- BaBS3 (P1): HSE06 calculated E_gap 2.50 eV
- SrNiAuZn (R3m), on the lattice of SrNiCuZn: r²SCAN lowest ω_opt(Γ) (< 0 if imaginary) 89.46 cm-1
- Li3Pb2PaSe6 (C2/m): r2SCAN+rVV10 shifted to the HSE06 gap long-wavelength limit of the optical refractive index n∞ 2.75, electronic contribution to the dielectric constant 7.57, n at 589 nm 3.03, optical anisotropy Δn in the long-wavelength limit 0.169, 589 nm birefringence 0.241, direct absorption onset at α = 1 μm⁻¹ 2.54 eV
- Ca6SbSe4 (Cmcm): r2SCAN+rVV10 number of electrons outside the atoms per formula unit 0.30
- Sc2Mg2CuAu2Zn (P-4m2), (101) surface plane, top layer a half layer of CuZn, then 2 Sc and, on the other side, top layer a half layer of CuZn, then 2 Mg: r²SCAN γ_avg 1.31 J m⁻², directionally averaged mean tensile surface stress f 1.2 N/m
- Ti4VN (Cmc21): r²SCAN Bader partial charge averaged over Ti sites 0.78 e, Bader partial charge averaged over V sites -1.10 e, Bader partial charge averaged over N sites -2.01 e
- Gd2Os3Al (P63/mmc), (10-12) surface plane: r²SCAN WF 3.22 eV
- film of ZnGa2O4 (100) on AlInP2 (001) [zincblende (100)], lattice match 3: r2SCAN+rVV10 shortest interfacial contact distance 2.19 Å